DFT results

Crystal & Space group & Theory & Result \\
\hline
monoclinic Ag1 La1 Pb1 Se3 & P2$_1$/m, No. 11 & PET-MAD-S 1.6 (machine-learned potential) & cell volume 338.6 Å³; number of atoms in the cell 12 \\
Cd$_3$Se$_2$Te & P3m1, #156 & Stillinger-Weber (force field) & cell volume 178.1 Å³; number of atoms in the cell 6 \\
cubic CaTiO$_3$ & Pm-3m, #221 & r2SCAN meta-GGA & cell volume 57.35 Å³; number of atoms in the cell 5 \\
Li$_8$Pb & I4/mmm, #139 & vdW-DF-C09 & cell volume 353.2 Å³; number of formula units Z 2 \\
PdNi3In2 & P-6m2 & DFT (PBEsol) & cell volume (Z = 1) 94.86 Å³ \\
NiRh$_2$In$_3$ & P-3m1, #164 & r2SCAN meta-GGA & cell volume 193.2 Å³; number of atoms in the cell 12 \\
CdZn$_3$Se$_4$ & P-4m2, #115 & DFT-LDA & cell volume (8 atoms) 185.2 Å³ \\
ZrTiSi$_2$ & Pmmn, #59 & PET-OMAD-S (machine-learned potential) & cell volume 129.8 Å³; number of atoms in the cell 8 \\
TaNbNi$_2$Si$_2$ & Pmn2$_1$, #31 & r2SCAN meta-GGA & cell volume 159.8 Å³; number of atoms in the cell 12; volume per atom 13.32 Å³ \\
Ba2La2O2S3 & C2/m & MACE-MPA-0 (machine-learned potential) & cell volume (Z = 2) 470.3 Å³; volume per atom 26.13 Å³ \\
Be$_3$Mg$_3$SeTe$_5$ & P3m1, #156 & MACE-MPA-0 (machine-learned potential) & cell volume 327.2 Å³; number of formula units Z 1 \\
W$_2$Mo & I4/mmm, #139 & DFT (PBE) & cell volume 96.10 Å³; number of formula units Z 2; volume per atom 16.02 Å³ \\
tetragonal Ba1 K2 O4 Pt1 & I$\bar{4}$m2, No. 119 & DFT (PBEsol) & cell volume 271.9 Å³; number of atoms in the cell 16; volume per atom 17.00 Å³ \\
B2 PtAl & - & PET-OMat-S (machine-learned potential) & cell volume 29.52 Å³; number of formula units Z 1 \\
Mn$_3$CoB$_4$ & Pm, #6 & DFT (PBEsol) & cell volume (8 atoms) 63.52 Å³; volume per atom 7.939 Å³ \\
CuHg$_2$InS$_4$ & Cm, #8 & DFT (PBEsol) & cell volume (16 atoms) 368.1 Å³; volume per atom 23.00 Å³ \\
La$_2$MnO$_4$ & I4/mmm, #139 & r2SCAN+U & cell volume 199.2 Å³; number of formula units Z 2 \\
Sc$_2$NiZnSi$_2$ & Pmm2, #25 & PET-OMat-S (machine-learned potential) & cell volume (6 atoms) 95.47 Å³; volume per atom 15.91 Å³ \\
NpAsS & P4/nmm, #129 & DFT (PBEsol) & cell volume 115.0 Å³; number of formula units Z 2 \\
LiBaInBi$_2$ & I-4m2, #119 & r2SCAN+rVV10 & cell volume 315.4 Å³; number of formula units Z 2 \\
ZrO(C$_4$O$_4$) & P4/m, #83 & r2SCAN meta-GGA & cell volume 148.5 Å³; number of formula units Z 1 \\
ZrMoTe$_4$ & P-6m2, #187 & rev-vdW-DF2 & cell volume (Z = 1) 166.7 Å³ \\
Sc$_2$SbAsO$_6$ & R3m, #160 & DFT (PBEsol) & cell volume (hexagonal axes, Z = 3) 433.7 Å³ \\
HfZr$_5$Ti$_4$Si$_6$ & Amm2, #38 & DFT (PBE) & cell volume (32 atoms) 559.5 Å³; volume per atom 17.48 Å³ \\